First-principles data

formula & symmetry & case & functional & result \\
\hline
LaZn2PN4 & I-42m & (102) surface, ending in N over N and LaZn2P & r²SCAN & outward relaxation of surface N atoms relative to the slab center -0.20 angstrom \\
SrLaI4 & C2/c & (11-1) surface, ending in I over I & r2SCAN+rVV10 & outward relaxation of surface I atoms relative to the slab center 0.01 angstrom \\
Cr$_{4}$AlB$_{6}$ & Cmmm & (010) surface plane, half a plane of Al termination above Cr & r²SCAN & outward relaxation of surface Al atoms relative to the slab center -0.05 angstrom \\
RbYbO$_{2}$ & R-3m & (10-11) surface plane, half a plane of Rb termination above O & r²SCAN & outward relaxation of surface Rb atoms relative to the slab center 0.81 angstrom \\
YCuOSe & P4/nmm & (102) surface plane, CuO termination above Se & r²SCAN & outward relaxation of surface Cu atoms relative to the slab center -0.62 angstrom; outward relaxation of surface O atoms relative to the slab center -0.01 angstrom \\
PrNi$_{2}$P$_{2}$ & I4/mmm & (101) surface plane, P termination above Ni & r²SCAN & outward relaxation of surface P atoms relative to the slab center -0.08 angstrom \\
C15 ZrNi$_{2}$ & - & (100) surface plane, half a plane of Zr termination above 2 Ni & r²SCAN & outward relaxation of surface Zr atoms relative to the slab center -0.39 angstrom \\
Cd$_{2}$Si$_{2}$As$_{3}$P & C2 & (101) surface plane, As termination above Cd$_{2}$Si$_{2}$AsP & r²SCAN & outward relaxation of surface As atoms relative to the slab center 0.35 angstrom \\
full-Heusler Ni$_{2}$TiSn & - & (110) surface plane, Ni$_{2}$TiSn termination above Ni$_{2}$TiSn & r²SCAN & outward relaxation of surface Ni atoms relative to the slab center -0.17 angstrom; outward relaxation of surface Ti atoms relative to the slab center -0.04 angstrom; outward relaxation of surface Sn atoms relative to the slab center 0.23 angstrom \\
Li$_{2}$CuAs & P6$_{3}$/mmc & (10-11) surface plane, Li termination above LiCu & r²SCAN & outward relaxation of surface Li atoms relative to the slab center -0.15 angstrom \\
alpha-manganese(II) orthogermanate & - & (100) surface plane, Mn termination above 2 O & r2SCAN+U & outward relaxation of surface Mn atoms relative to the slab center -0.36 angstrom \\
HfZrO4 & P-1 & (001) surface, ending in O over O and Zr & r²SCAN & outward relaxation of surface O atoms relative to the slab center -0.14 angstrom \\
V$_{2}$Se$_{9}$ & C2/c & (010) surface plane, 3 Se termination above 2 Se & r2SCAN+rVV10 & outward relaxation of surface Se atoms relative to the slab center 0.01 angstrom \\
Ti$_{3}$AlN & Cmcm & (010) surface plane, half a plane of Al termination above 2 Ti & r²SCAN & outward relaxation of surface Al atoms relative to the slab center -0.04 angstrom \\
perovskite SrIrO$_{3}$ & - & (001) surface plane, half a plane of Sr$_{2}$Ir$_{2}$ termination above O & r²SCAN & outward relaxation of surface Ir atoms relative to the slab center -0.46 angstrom; outward relaxation of surface Sr atoms relative to the slab center -0.07 angstrom \\
V2Te9 & C2/c & (11-1) surface, ending in Te over Te and Te & r2SCAN+rVV10 & outward relaxation of surface Te atoms relative to the slab center 0.02 angstrom \\